{"formula": "Cs3LuAs2", "sg": "Ibam", "xc": "r2SCAN+rVV10", "unit cell volume (24 atoms) [Å³]": 983.0, "volume per atom [Å³]": 40.96}
{"formula": "TaV3C4", "sg": "Cmmm", "xc": "PET-OMAD-S (machine-learned potential)", "unit cell volume (16 atoms) [Å³]": 149.4, "volume per atom [Å³]": 9.338}
{"formula": "Sr4In2Ag6Sn3Ge5", "sg": "Fmm2", "xc": "PBEsol", "unit cell volume [Å³]": 1843, "number of atoms in the cell": 80}
{"formula": "Pd4Sn", "sg": "#43", "xc": "r2SCAN", "unit cell volume [Å³]": 640.7, "number of atoms in the cell": 40}
{"formula": "Au3PS4", "sg": "P-43m", "xc": "BLYP", "unit cell volume (Z = 1) [Å³]": 192.2}
{"formula": "K2PdS2", "sg": "#71", "xc": "r2SCAN", "unit cell volume (Z = 2) [Å³]": 241.7}
{"formula": "Sr2CuNi3P4", "sg": "#115", "xc": "r2SCAN", "unit cell volume (10 atoms) [Å³]": 157.3, "volume per atom [Å³]": 15.73}
{"formula": "Au2Ag3In", "sg": "#187", "xc": "PBEsol", "unit cell volume (Z = 1) [Å³]": 106.2, "volume per atom [Å³]": 17.70}